First-principles data

* Ni7Ge8 (P2/m): r²SCAN states at the Fermi level per eV per atom of its element (Ni 3d) 0.37, states at the Fermi level per eV per atom of its element (Ge 4s) 0.041, states at the Fermi level per eV per atom of its element (Ge 4p) 0.23
* orthorhombic ordered Sc7Zr0.5Ti0.5 (Amm2): r²SCAN states at the Fermi level per eV per atom of its element (Sc 3d) 0.73, states at the Fermi level per eV per atom of its element (Zr 4d) 0.85, states at the Fermi level per eV per atom of its element (Ti 3d) 1.14
* Y4Ir2InGe4 (C2/m): r²SCAN states at the Fermi level per eV per atom of its element (Y 4d) 0.61, states at the Fermi level per eV per atom of its element (Ir 5d) 0.76, states at the Fermi level per eV per atom of its element (In 5s) 0.028, states at the Fermi level per eV per atom of its element (In 5p) 0.33, states at the Fermi level per eV per atom of its element (Ge 4s) 0.020, states at the Fermi level per eV per atom of its element (Ge 4p) 0.25
* orthorhombic Al3CuCa4 (Pmm2): r²SCAN states at the Fermi level per eV per atom of its element (Ca 3d) 0.43, states at the Fermi level per eV per atom of its element (Cu 3d) 0.091, states at the Fermi level per eV per atom of its element (Al 3p) 0.64
* BiSc6Te5 (C2/m): r²SCAN+rVV10 states at the Fermi level per eV per atom of its element (Bi 6s) 0.006, states at the Fermi level per eV per atom of its element (Bi 6p) 0.10, states at the Fermi level per eV per atom of its element (Sc 3d) 1.16, states at the Fermi level per eV per atom of its element (Te 5s) 0.006, states at the Fermi level per eV per atom of its element (Te 5p) 0.062
* orthorhombic Y3SbS (Cmcm): r²SCAN+rVV10 states at the Fermi level per eV per atom of its element (Y 4d) 0.72, states at the Fermi level per eV per atom of its element (Sb 5s) 0.016, states at the Fermi level per eV per atom of its element (Sb 5p) 0.056, states at the Fermi level per eV per atom of its element (S 3p) 0.044
* orthorhombic Ir2NiYSi2 (Imma): r²SCAN states at the Fermi level per eV per atom of its element (Y 4d) 0.27, states at the Fermi level per eV per atom of its element (Ni 3d) 0.52, states at the Fermi level per eV per atom of its element (Ir 5d) 0.27, states at the Fermi level per eV per atom of its element (Si 3p) 0.15
* LaCoSn2Bi (P4/mmm): r²SCAN+rVV10 states at the Fermi level per eV per atom of its element (Bi 6p) 0.22
* shandite-type Tl2Ni3S2: r²SCAN states at the Fermi level per eV per atom of its element (Ni 3d) 0.79, states at the Fermi level per eV per atom of its element (Tl 6s) 0.20, states at the Fermi level per eV per atom of its element (Tl 6p) 0.15, states at the Fermi level per eV per atom of its element (S 3p) 0.30
* MgTaPt2 (Pmm2): r²SCAN states at the Fermi level per eV per atom of its element (Ta 5d) 1.07, states at the Fermi level per eV per atom of its element (Pt 5d) 0.25